First-principles data

Q: What does r2SCAN+rVV10 give for a (112̄0) slab of rhombohedral In₄AlN₂As₃ (space group R3m) (d_slab = 5.9 Å)?
A: The theoretical minimum vertical band gap is 0.816 eV.

Q: What does v2-sregTM give for an ultrathin sheet of β-CuI (space group P3̄m1) (2-layer stack)?
A: The theoretical minimum vertical band gap is 2.088 eV.
Experiment gives bulk CuI (F-43m) a band gap of 3.0 eV (approximate).

Q: What does HSE give for trigonal Hf₂TiGeC₄ (space group P3m1)?
A: The theoretical minimum vertical band gap is 1.911 eV.

Q: What does HSEsol give for rhombohedral ZrGe₂N₄ (space group R3m)?
A: The theoretical minimum vertical band gap is 2.024 eV.